DFT results

- WMn2GaB4 (Pmmm): DFT-LDA volume of the unit cell 70.34 Å³, number of formula units Z 1
- CaAu2Cd5 (Immm): GGA-PBEsol cell volume (16 atoms) 343.7 Å³, volume per atom 21.48 Å³
- FeO₂Rb (R3̄c): r2SCAN+U cell volume V (hexagonal axes, 48 atoms) 819.4 Å³
- CN₂Nb₃ (Immm): PET-OMat-S (machine-learned potential) unit-cell volume (12 atoms) 135.2 Å³
- AgW₄ (I4/mmm): SevenNet-l3i5 (machine-learned potential) (remark: doubtful: it relaxed to a cell whose proportions differ from the given one's by over 8%) unit cell volume 168.9 Å³, number of atoms in the cell 10, volume per atom 16.89 Å³
- CaO₆SnZr₂ (P4/mmm): GGA-PBE unit cell volume 143.4 Å³, number of atoms in the cell 10
- CrI₃O₉ (P6₃): r²SCAN cell volume (Z = 2) 382.2 Å³, volume per atom 14.70 Å³
- Cu₃RbS₂ (C2/m): GGA-PBEsol cell volume V 431.0 Å³, number of atoms in the cell 24, volume per atom 17.96 Å³